Task: estimate the HSE06 hybrid DFT result for Ni5ZnSe (space group P4/mmm).
Answer: calculated band gap 0.0 eV

Task: estimate the r2SCAN meta-GGA result for In4IrS (space group Imma).
Answer: imaginary part of the interband dielectric function at 3 eV 12 and imaginary part of the interband dielectric function at 5 eV 10

Q: What does r2SCAN meta-GGA give for AlLa2Mg16 (space group R3m)?
A: The mean atomic volume is 24 A^3/atom.

Q: What does r²SCAN+rVV10 shifted to the HSE06 gap give for AuCdKS2 (space group P2/c)?
A: The refractive index at 589 nm for light polarized almost perpendicular to the bc plane is 2.37, the RI at 589 nm (4° from the c axis) is 2.38 and the index of refraction along b at a wavelength of 589 nm is 2.40.